Q: What does CHGNet 0.3.0 (machine-learned potential) give for trigonal Al6NP4As (P3m1, #156) (at 8 GPa) (remark: doubtful: it relaxed to a cell whose proportions differ from the given one's by over 8%)?
A: The mean atomic volume is 17.8 Å^3/atom.